PBEsol+DMFT at 600 K with a fixed double counting, paramagnetic gives monoclinic NiCo2Se4 (space group C2/m) a paramagnetic DMFT band gap of 0.0 eV, a DMFT mass enhancement of 1.49, a DMFT-calculated electronic heat capacity coefficient per f.u. of 16.1 mJ/(mol K²), a max. local √⟨m_z²⟩ (DMFT) of 1.37 μ_B and a maximum persistent local moment μ_loc (one Cartesian component, paramagnetic DMFT) of 0.28 μ_B.
r2SCAN+DMFT at 600 K with a fixed double counting, paramagnetic predicts that Pd₄SnH₂ (space group C2, no. 5) has a paramagnetic DMFT band gap of 0.0 eV, a DMFT mass enhancement of 1.03, a DMFT-calculated electronic heat capacity coefficient per f.u. of 2.7 mJ/(mol K²), a max. local √⟨m_z²⟩ (DMFT) of 0.68 μ_B and a maximum persistent local moment μ_loc (one Cartesian component, paramagnetic DMFT) of 0.01 μ_B.
PBEsol+DMFT at 600 K with a fixed double counting, paramagnetic predicts that Mg₅Co₂Ni₆Zn₃ (space group R3̄m, no. 166) (double counting: fixed, bands: pbesol, kelvin: 600) has a paramagnetic DMFT band gap of 0.0 eV, a DMFT mass enhancement of 1.33, a DMFT-calculated electronic heat capacity coefficient per f.u. of 15.5 mJ/(mol K²), a maximum persistent local moment μ_loc (one Cartesian component, paramagnetic DMFT) of 0.13 μ_B and a max. local √⟨m_z²⟩ (DMFT) of 1.32 μ_B.
PBEsol+DMFT at 600 K with a fixed double counting, paramagnetic gives Mn2Co4GaGe (space group R-3m) a paramagnetic DMFT band gap of 0.0 eV, a max. local √⟨m_z²⟩ (DMFT) of 3.56 μ_B and a maximum persistent local moment μ_loc (one Cartesian component, paramagnetic DMFT) of 3.37 μ_B.